Computed values

Calculations on cubic La-Y-Cu-Zn compound LaYCuZn (F-43m) with PBEsol+SOC yield a frequency of the lowest Γ-point optical mode (negative values denote imaginary frequencies) of 75.93 cm^-1. Calculations on Tl2AgNbS4 (Fddd) with r²SCAN+rVV10 yield a bandgap pressure coefficient αP of -104 meV/GPa, a theoretical band-gap deformation potential dE_g/d ln V of 2.61 eV, a theoretical derivative of the smallest direct gap with respect to ln V of 2.59 eV and a hydrostatic bulk modulus of 25.1 GPa. Calculations on a Ga-site vacancy (V_Ga) in tetragonal silver magnesium gallium telluride AgMg2GaTe4 (I-42m) with r²SCAN+rVV10 with HSE06 band edges yield a (0/-) CTL above the VBM of 0.93 eV, a (0/-) CTL below the CBM of 1.25 eV, a (2-/3-) CTL above the VBM of 1.74 eV and a (2-/3-) CTL below the CBM of 0.44 eV. With r²SCAN+rVV10, we obtain for Rb2TaBr4F2 (C2/m) a magnitude of CQ(Ta) of 1916 MHz, a Ta NQR frequency ν_NQR (highest line) of 410 MHz, an electric field gradient Vzz at F of 1.94 ×10²¹ V/m² and a quadrupole asymmetry parameter for fluorine of 0.23. Calculations on a (1 0 0)-oriented tetragonal calcium palladium fluoride CaPdF4 surface (I4/mcm) (terminated by 2 F, with CaPd beneath) with DFT (r2SCAN) yield a surface energy per unit area of 0.48 J m⁻². With DFT (r2SCAN), we obtain for orthorhombic Pd-Au-In compound Pd6Au5In (Immm) a Pd 4d partial density of states at the Fermi level per eV per Pd atom of 0.24, an Au 5d partial density of states at the Fermi level per eV per Au atom of 0.12, an In 5s partial density of states at the Fermi level per eV per In atom of 0.11 and an In 5p partial density of states at the Fermi level per eV per In atom of 0.25. Calculations on trigonal GaBNSb (P3m1) with hybrid DFT (HSE06) yield a theoretical Eg of 0.00 eV. With DFT (r2SCAN), we obtain for tetragonal silver gold antimonide Ag2AuSb (I4/mmm) a shortest Ag–Ag bond length of 2.96 angstrom and a nearest-neighbour Au–Sb distance of 2.96 angstrom. Calculations on monoclinic Ag2Cr2SiS6 (C2/m) with DFT (r2SCAN) yield a single-crystal elastic constant C44 of 1.1 GPa, a single-crystal elastic constant C55 of 7.9 GPa, a single-crystal elastic constant C66 of 50.2 GPa, a single-crystal elastic constant C15 of 6.4 GPa, a single-crystal elastic constant C25 of 3.5 GPa and a single-crystal elastic constant C35 of 31.1 GPa. With r²SCAN+rVV10, we obtain for a (1 0 0)-oriented monoclinic Mg2Sn2As3P surface (C2) (terminated by half a layer of As, with MgSn beneath) a surface energy per unit area of 0.87 J m⁻². Calculations on melt-quenched amorphous Ga0.85Si0.15O1.57 with r²SCAN+rVV10 (remark: a learned potential made the glass) yield a mass density ρm of 4.785 g/cc, an E-modulus of 108.960 GPa, a mean cationic coordination number ⟨CN⟩ of 4.492, a bond length (mean) of 1.857 angstrom and a formation energy per atom (E_form) of -2.155 eV per atom. With MACE-MPA-0 (machine-learned potential), we obtain for tetragonal Cr-Cu compound CrCu8 (I4/mmm) a frequency of the lowest Γ-point optical mode (negative values denote imaginary frequencies) of 131.5 cm^-1. With hybrid DFT (HSE06), we obtain for a (0 0 1)-oriented monoclinic Zn2Sn2SbP3 surface (C2) (terminated by half a layer of Sb, with Zn beneath, from the bulk band edges) a surface electron affinity (EA) of 3.58 eV. Calculations on monoclinic gallium aluminum nitride GaAl7N8 (Cm) with DFT (r2SCAN) yield a vibrational Helmholtz energy A_vib at 50 K of 96 meV/atom, a vibrational Helmholtz energy A_vib at 100 K of 96 meV/atom, a vibrational Helmholtz energy A_vib at 200 K of 92 meV/atom, a vibrational Helmholtz energy A_vib at 298 K of 84 meV/atom, a vibrational Helmholtz energy A_vib at 600 K of 29 meV/atom and a vibrational Helmholtz energy A_vib at 1000 K of -95 meV/atom. With DFT (r2SCAN), we obtain for orthorhombic yttrium silver tin sulfide YAgSnS4 (Imma) an average ħω_LO of 34 meV. Calculations on a F-site vacancy (V_F) in cubic yttrium indium fluoride YInF6 (Fm-3m) with r²SCAN with HSE06 band edges yield a zero-phonon transition energy for hole capture by the q = 0 defect of 5.89 eV, a reorganisation energy λ for hole capture by a centre of charge 0 of 2.25 eV, a ⟨ħω⟩ (h⁺ capture, initial q = 0) of 44 meV, a lower limit of the Huang-Rhys parameter for hole capture at q = 0 of 50.9, a classical activation barrier to radiationless hole capture at a centre of charge 0 of 1.47 eV and a luminescence band maximum for radiative capture of a hole by the defect with charge 0 of 3.64 eV.